Mg7Sn2Te3 in R3m, #160 by DFT-r2SCAN -> cell volume V (hexagonal axes) 1088 Å³, number of formula units Z 3, volume per atom 30.21 Å³